DFT results

| Crystal | Symmetry | Method | Result |
|---|---|---|---|
| B1 Gd1 Ir1 N1 | P4/nmm | DFT-r2SCAN | electrons per atom (filled shells, B 2p) 2.2; band centre from the Fermi level (filled shells, B 2p) -5.12 eV; electrons per atom (filled shells, N 2p) 4.1; band centre from the Fermi level (filled shells, N 2p) -4.17 eV |
| C7H13N3O3 | P2_1 | r2SCAN+rVV10 | electrons per atom (filled shells, N 2p) 3.9; band centre from the valence band top (filled shells, N 2p) -4.83 eV |
| C10H10AgClN4O4S | P2_12_12 | r2SCAN+rVV10 | electrons per atom (filled shells, N 2p) 3.6; band centre from the valence band top (filled shells, N 2p) -4.64 eV; electrons per atom (filled shells, H 1s) 0.7; band centre from the valence band top (filled shells, H 1s) -6.11 eV; electrons per atom (filled shells, S 3p) 3.9; band centre from the valence band top (filled shells, S 3p) -2.16 eV |
| Ca1 Ir1 K3 O6 | R-3c | DFT-r2SCAN | electrons per atom (filled shells, K 3p) 6.0; band centre from the Fermi level (filled shells, K 3p) -12.28 eV; electrons per atom (filled shells, Ir 5d) 5.8; band centre from the Fermi level (filled shells, Ir 5d) -5.63 eV; electrons per atom (filled shells, O 2p) 5.0; band centre from the Fermi level (filled shells, O 2p) -2.33 eV |
| cubic Bi2Sn2O7 | - | DFT-r2SCAN | electrons per atom (filled shells, Bi 6s) 1.9; band centre from the valence band top (filled shells, Bi 6s) -8.13 eV; electrons per atom (filled shells, Bi 6p) 1.3; band centre from the valence band top (filled shells, Bi 6p) -3.59 eV; electrons per atom (filled shells, Sn 5s) 0.6; band centre from the valence band top (filled shells, Sn 5s) -6.35 eV |
| Sr7Bi3N2 | Cmmm | r2SCAN+rVV10 | electrons per atom (filled shells, Bi 6s) 1.8; band centre from the Fermi level (filled shells, Bi 6s) -9.90 eV; electrons per atom (filled shells, Bi 6p) 4.7; band centre from the Fermi level (filled shells, Bi 6p) -1.34 eV; electrons per atom (filled shells, N 2p) 4.8; band centre from the Fermi level (filled shells, N 2p) -1.09 eV |
| Bi5 In7 | Cm | r2SCAN+rVV10 | electrons per atom (filled shells, In 5s) 1.3; band centre from the Fermi level (filled shells, In 5s) -4.81 eV; electrons per atom (filled shells, In 5p) 1.7; electrons per atom (filled shells, Bi 6s) 1.8; band centre from the Fermi level (filled shells, Bi 6s) -10.72 eV; electrons per atom (filled shells, Bi 6p) 3.1 |
| Al2 Ga1 La1 Pt4 | R-3m | DFT-r2SCAN | electrons per atom (filled shells, La 5d) 2.0; band centre from the Fermi level (filled shells, La 5d) -2.38 eV; electrons per atom (filled shells, La 4f) 0.2; band centre from the Fermi level (filled shells, La 4f) -1.88 eV; electrons per atom (filled shells, Pt 5d) 9.0; band centre from the Fermi level (filled shells, Pt 5d) -3.86 eV |
| Tb9Sb5O5 | P4/n | DFT-r2SCAN | electrons per atom (filled shells, Tb 5d) 1.8; band centre from the Fermi level (filled shells, Tb 5d) -4.13 eV; electrons per atom (filled shells, Sb 5s) 1.5; band centre from the Fermi level (filled shells, Sb 5s) -9.92 eV; electrons per atom (filled shells, Sb 5p) 3.9; band centre from the Fermi level (filled shells, Sb 5p) -2.95 eV |
| Br6 Cs2 Mg1 Mn1 | R-3m | r2SCAN+U+rVV10 | electrons per atom (filled shells, Cs 5p) 6.0; band centre from the valence band top (filled shells, Cs 5p) -6.96 eV; electrons per atom (filled shells, Mn 3d) 5.2; band centre from the valence band top (filled shells, Mn 3d) -3.26 eV; electrons per atom (filled shells, Br 4p) 5.7; band centre from the valence band top (filled shells, Br 4p) -1.80 eV |
| Ba2 Ga4 Ge3 Zn1 | P-4m2 | DFT-r2SCAN | electrons per atom (filled shells, Ba 5p) 5.9; band centre from the Fermi level (filled shells, Ba 5p) -13.99 eV; electrons per atom (filled shells, Zn 3d) 10; band centre from the Fermi level (filled shells, Zn 3d) -7.44 eV; electrons per atom (filled shells, Ga 4s) 1.3; band centre from the Fermi level (filled shells, Ga 4s) -6.35 eV |
| Cr1 F6 Fr2 Tl1 | Fm-3m | r2SCAN+U | electrons per atom (filled shells, F 2p) 5.7; band centre from the valence band top (filled shells, F 2p) -3.29 eV |
| Rb2CdFeCl6 | C2/m | r2SCAN+U+rVV10 | electrons per atom (filled shells, Cl 3p) 5.7; band centre from the valence band top (filled shells, Cl 3p) -2.28 eV |
| Pd3 S2 Sn2 | I2_13 | DFT-r2SCAN | electrons per atom (filled shells, S 3p) 4.5; band centre from the Fermi level (filled shells, S 3p) -4.08 eV |
| C16H16CoN2O4 | P-1 | r2SCAN+rVV10 | electrons per atom (filled shells, N 2p) 3.4; band centre from the valence band top (filled shells, N 2p) -5.39 eV; electrons per atom (filled shells, H 1s) 0.7; band centre from the valence band top (filled shells, H 1s) -6.33 eV; electrons per atom (filled shells, Co 3d) 7.2; band centre from the valence band top (filled shells, Co 3d) -1.86 eV |
| Ag2 Cl4 Pb1 | C2/m | r2SCAN+rVV10 | electrons per atom (filled shells, Ag 4d) 9.9; band centre from the valence band top (filled shells, Ag 4d) -1.97 eV; electrons per atom (filled shells, Pb 6s) 2.0; band centre from the valence band top (filled shells, Pb 6s) -6.31 eV; electrons per atom (filled shells, Pb 6p) 1.2; electrons per atom (filled shells, Cl 3p) 5.5 |